{"compound": "KSc(C2O4)2·2H2O", "space_group": "P6222, #180", "method": "r²SCAN+rVV10", "shear modulus [GPa]": 12.3, "Young's modulus [GPa]": 33.8, "Poisson ratio": 0.38, "density [g/cm³]": 1.92, "hydrostatic bulk modulus [GPa]": 46.1, "universal anisotropy index": 0.26}